Q: What does DFT (r2SCAN) give for rhombohedral YBi(BO₃)₂ (space group R-3, rhombohedral)?
A: The Vzz(B) is 3.13 ×10²¹ V/m², the electric field gradient asymmetry η at the boron nucleus is 0.00, the modulus of the boron nuclear quadrupole coupling e²Qq/h is 3.07 MHz, the position of the highest-frequency peak in the boron NQR spectrum is 1.53 MHz, the Vzz(O) is -5.84 ×10²¹ V/m² and the electric field gradient asymmetry η at the oxygen nucleus is 0.77.

Task: estimate the r2SCAN+rVV10 result for C8H7N3O3S (space group P-1).
Answer: Vzz(S) 6.96 ×10²¹ V/m², electric field gradient asymmetry η at the sulfur nucleus 0.11, modulus of the sulfur nuclear quadrupole coupling e²Qq/h 11.7 MHz and position of the highest-frequency peak in the sulfur NQR spectrum 5.85 MHz